Calculated properties

LaAu (Cmcm) / r²SCAN / modulus of elasticity in shear 17.8 GPa / elastic modulus (E) 49.3 GPa / Poisson's ratio ν 0.38 / crystallographic density Dx 10.1 g/cc / bulk modulus 70.2 GPa / Ranganathan–Ostoja-Starzewski anisotropy index 1.9
Ru₃RhAl₄ (I4/mmm) / r²SCAN / modulus of elasticity in shear 125 GPa / elastic modulus (E) 314 GPa / Poisson's ratio ν 0.26 / crystallographic density Dx 8.07 g/cc / bulk modulus 220 GPa / Ranganathan–Ostoja-Starzewski anisotropy index 0.03
ScTiTaO₆ (P4₂nm) / r²SCAN / modulus of elasticity in shear 104 GPa / elastic modulus (E) 269 GPa / Poisson's ratio ν 0.29 / crystallographic density Dx 6.02 g/cc / bulk modulus 204 GPa / Ranganathan–Ostoja-Starzewski anisotropy index 1.6
Lu₈O₁₁ (P1̄) / r²SCAN / modulus of elasticity in shear 69 GPa / elastic modulus (E) 179 GPa
anti-Ruddlesden–Popper Ca₄As₂O / r²SCAN / modulus of elasticity in shear 45.9 GPa / elastic modulus (E) 111 GPa / Poisson's ratio ν 0.20 / crystallographic density Dx 3.42 g/cc / bulk modulus 62.4 GPa / Ranganathan–Ostoja-Starzewski anisotropy index 0.08
Ba3BiZr2O9 (P-3m1) / r²SCAN / modulus of elasticity in shear 84.1 GPa / elastic modulus (E) 211 GPa / Poisson's ratio ν 0.26 / crystallographic density Dx 6.76 g/cc / bulk modulus 145 GPa / Ranganathan–Ostoja-Starzewski anisotropy index 0.14
Ti₃MoPd₂ (Cmmm) / r²SCAN / modulus of elasticity in shear 62.0 GPa / elastic modulus (E) 166 GPa / Poisson's ratio ν 0.34 / crystallographic density Dx 8.06 g/cc / bulk modulus 175 GPa / Ranganathan–Ostoja-Starzewski anisotropy index 0.05
Y₂Ni₄InSi₃ (P4̄m2) / r²SCAN / modulus of elasticity in shear 60.5 GPa / elastic modulus (E) 158 GPa / Poisson's ratio ν 0.31 / crystallographic density Dx 6.45 g/cc / bulk modulus 137 GPa / Ranganathan–Ostoja-Starzewski anisotropy index 0.20
Y₄RhPt₆Ge₆ (Im3̄m) / r²SCAN / modulus of elasticity in shear 64 GPa / elastic modulus (E) 168 GPa
CrGeWO₆ (P4₂nm) / r2SCAN+U / modulus of elasticity in shear 133 GPa / elastic modulus (E) 340 GPa / Poisson's ratio ν 0.28 / crystallographic density Dx 7.33 g/cc / bulk modulus 253 GPa / Ranganathan–Ostoja-Starzewski anisotropy index 1.0
Ti₂FeRu₄RhB₂ (P4/mbm) / r²SCAN / modulus of elasticity in shear 133 GPa / elastic modulus (E) 341 GPa
NbMn₂B₄ (Immm) / r²SCAN / modulus of elasticity in shear 212 GPa / elastic modulus (E) 497 GPa / Poisson's ratio ν 0.17 / crystallographic density Dx 6.58 g/cc / bulk modulus 253 GPa / Ranganathan–Ostoja-Starzewski anisotropy index 0.08
ThMo₂O₈ (P2₁/c) / r²SCAN / modulus of elasticity in shear 22 GPa / elastic modulus (E) 57 GPa
AgVOF₄ (P2₁/c) / r²SCAN / modulus of elasticity in shear 11.7 GPa / elastic modulus (E) 30.6 GPa / Poisson's ratio ν 0.31 / crystallographic density Dx 4.56 g/cc / bulk modulus 26.1 GPa / Ranganathan–Ostoja-Starzewski anisotropy index 0.68
Zr₅Al₃N (P6₃/mcm) / LDA / modulus of elasticity in shear 75 GPa / elastic modulus (E) 188 GPa
C₈H₈ClCuN₂ (P1̄) / r2SCAN+rVV10 / modulus of elasticity in shear 4.0 GPa / elastic modulus (E) 10.9 GPa / Poisson's ratio ν 0.37 / crystallographic density Dx 1.82 g/cc / bulk modulus 12.5 GPa / Ranganathan–Ostoja-Starzewski anisotropy index 11
La₂MnScS₅ (Cmc2₁) / r²SCAN / modulus of elasticity in shear 36.3 GPa / elastic modulus (E) 93.7 GPa / Poisson's ratio ν 0.29 / crystallographic density Dx 4.57 g/cc / bulk modulus 73.8 GPa / Ranganathan–Ostoja-Starzewski anisotropy index 0.31
Sc₃TiTa (Pnma) / r²SCAN / modulus of elasticity in shear 34 GPa / elastic modulus (E) 88 GPa
Ba5LaO6 (C2/m) / r²SCAN / modulus of elasticity in shear 40 GPa / elastic modulus (E) 103 GPa
Y₃IrS₆ (Ia3̄) / r²SCAN / modulus of elasticity in shear 27 GPa / elastic modulus (E) 73 GPa
Y2AlSe (Cmcm) / r²SCAN / modulus of elasticity in shear 45.7 GPa / elastic modulus (E) 114 GPa / Poisson's ratio ν 0.24 / crystallographic density Dx 4.78 g/cc / bulk modulus 73.2 GPa / Ranganathan–Ostoja-Starzewski anisotropy index 0.96
Ti3MoZn2 (Cmmm) / r²SCAN / modulus of elasticity in shear 53.2 GPa / elastic modulus (E) 141 GPa / Poisson's ratio ν 0.33 / crystallographic density Dx 6.61 g/cc / bulk modulus 135 GPa / Ranganathan–Ostoja-Starzewski anisotropy index 0.57
BaAg4Ga2 (Cmmm) / r²SCAN / modulus of elasticity in shear 24.5 GPa / elastic modulus (E) 64.8 GPa / Poisson's ratio ν 0.32 / crystallographic density Dx 7.73 g/cc / bulk modulus 61.3 GPa / Ranganathan–Ostoja-Starzewski anisotropy index 1.8
Ho₆IrO₁₂ (R3̄) / r²SCAN / modulus of elasticity in shear 73 GPa / elastic modulus (E) 191 GPa